First-principles data

compound & symmetry & functional & result \\
\hline
V$_{4}$AuC$_{2}$S & P-6m2, no. 187 & MACE-MPA-0 (machine-learned potential) & cell volume (8 atoms) 94.21 Å³ \\
NaGe$_{2}$N$_{3}$ & Cmc2$_{1}$, no. 36 & r²SCAN+rVV10 & volume of the conventional unit cell (24 atoms) 290.4 Å³ \\
Ba3La4O9 & R3 & r2SCAN & unit-cell volume (hexagonal axes, Z = 3) 948.5 Å³; volume per atom 19.76 Å³ \\
TaGeSi & P3$_{2}$12, no. 153 & PBEsol & unit-cell volume 135.5 Å³; number of formula units Z 3 \\
Rb$_{2}$ZrClI$_{2}$Br$_{3}$ & Fmm2, no. 42 & B3PW91 & cell volume V (Z = 4) 1452 Å³ \\
pyrite-type SiAs$_{2}$ & Pa-3, no. 205 & rVV10 & cell volume 236.9 Å³; number of formula units Z 4 \\
Pb$_{2}$LaTaO$_{6}$ & R-3, no. 148 & vdW-DF-C09 & cell volume (hexagonal axes, Z = 3) 462.4 Å³; volume per atom 15.41 Å³ \\
CsCrP$_{2}$Se$_{2}$S$_{5}$ & C2, no. 5 & r²SCAN+rVV10 & unit-cell volume (Z = 2) 568.7 Å³ \\
LaAgSeSO$_{8}$ & P3m1, no. 156 & WC & conventional cell volume 187.2 Å³; number of atoms in the cell 12 \\
Ag$_{4}$Zn$_{4}$Al$_{3}$GaTe$_{12}$ & P1, no. 1 & r2SCAN & volume of the conventional unit cell 721.1 Å³; number of formula units Z 1 \\
Mg$_{3}$ZrRh$_{4}$ & R-3m, no. 166 & r2SCAN & volume of the unit cell (hexagonal axes, Z = 3) 371.3 Å³ \\
CsTmCdTe$_{3}$ & Cmcm, no. 63 & r²SCANh & unit cell volume (Z = 4) 902.9 Å³ \\
TaCo2Al & P4/mmm & PW91 & volume of the unit cell 52.96 Å³; number of formula units Z 1 \\
Mg$_{5}$TeSe$_{4}$ & I-4m2, no. 119 & r²SCAN+rVV10 & conventional cell volume (20 atoms) 547.8 Å³ \\
Ga$_{6}$AlAsSb$_{6}$ & R3m, no. 160 & PET-OMAD-S (machine-learned potential) & unit cell volume (hexagonal axes, Z = 3) 1166 Å³; volume per atom 27.76 Å³ \\
Mg$_{2}$SnGe(SO$_{4}$)$_{6}$ & R3, no. 146 & r²SCANh & unit cell volume (hexagonal axes) 1290 Å³; number of formula units Z 3; volume per atom 12.65 Å³ \\
WAs & P6$_{3}$mc, no. 186 & PET-OMat-S (machine-learned potential) & unit-cell volume (4 atoms) 70.61 Å³ \\
CuC$_{10}$O$_{2}$N$_{2}$H$_{8}$S$_{2}$ & P-1, no. 2 & r²SCAN+rVV10 & conventional cell volume 264.2 Å³; number of atoms in the cell 25 \\
fluorite-type PtAl$_{2}$ & Fm-3m, no. 225 & PBEsol & volume of the unit cell (12 atoms) 207.0 Å³; volume per atom 17.25 Å³ \\
LuB2C2 & P4/mbm & LDA & conventional cell volume (Z = 2) 92.25 Å³ \\
Sr2HfRuO6 & P4/mbm & r2SCAN & unit cell volume (Z = 2) 255.1 Å³ \\
InGa$_{5}$P$_{6}$ & R3, no. 146 & MS-PBEl & unit cell volume (hexagonal axes, 36 atoms) 773.0 Å³ \\
Y$_{2}$ZnSnN$_{4}$ & Pm, no. 6 & MACE-MPA-0+D3(BJ) (machine-learned potential) & volume of the conventional unit cell (Z = 1) 126.0 Å³ \\
SrV2O6 & C2/m & CHGNet 0.3.0+D3(BJ) (machine-learned potential) & cell volume V 237.3 Å³; number of atoms in the cell 18; volume per atom 13.18 Å³ \\